Formula & System & Functional & E_surf [J m⁻²] \\
\hline
testibiopalladite (PdSbTe) & (100) surface & RPBE & 0.25 \\